Computed values

r2SCAN+D3(BJ) gives a neutral sulfur vacancy (site 3 of 5) in W$_2$MoS$_5$Te in P3m1 (simulation box of 36 atoms) an average outward movement of the atoms coordinating the defect site of -0.041 angstrom and a maximum displacement of a host atom from its unrelaxed position of 0.043 angstrom.
r²SCAN gives a neutral Sn vacancy (site 2 of 2) in SnSi3Ge4 in Pm (32-atom cell) an average outward movement of the atoms coordinating the defect site of -0.264 angstrom and a maximum displacement of a host atom from its unrelaxed position of 0.525 angstrom.